Formula; Space group; Functional; Remark; Result
Sr-Cu-Sn compound Sr2CuSn3; Cm, monoclinic; BEEF-vdW; -; volume of the unit cell (12 atoms) 346.4 Å³
Mn-Ga-Sn compound MnGa2Sn6; P-62m, hexagonal; MACE-MPA-0 (machine-learned potential); not the ground state; "volume of the unit cell 215.4 Å³; number of formula units Z 1; volume per atom 23.94 Å³"
PbSrSn2O6 (lead strontium tin oxide); P4mm, tetragonal; SevenNet-0 (machine-learned potential); -; "volume of the unit cell (Z = 1) 140.9 Å³; volume per atom 14.09 Å³"
ZrNb3C4 (zirconium niobium carbide); Pm-3m, cubic; optB88-vdW; -; volume of the unit cell (Z = 1) 94.72 Å³